Computed values

CuCd2GaTe4 [I-42m] by hybrid DFT (HSE06) → total spin moment 0.00 μB/formula unit
BaFeTaO5 [R-3m] by r²SCAN+U → magnetic moment per formula unit 0.00 μB
LaN (lanthanum nitride) [R3m] by optB86b-vdW → net magnetic moment 0.00 μB per formula unit
V5Cr4 [I4/mmm] by DFT (r2SCAN) → net magnetic moment 0.00 μB per formula unit
Zr3Co3GaSi2 [Pnma] by DFT (r2SCAN) → total magnetic moment 0.00 μB/formula unit
V3Cr2Ga [P-3m1] by DFT-PBEsol → total magnetic moment 0.00 μB per formula unit
UBiTe [P4/nmm] by DFT-PBEsol → total magnetic moment 2.69 μB per formula unit
NdTiNbO6 [P2_1/c] by r²SCANh (remark: 4f moments left out) → net magnetic moment 0.00 μB per formula unit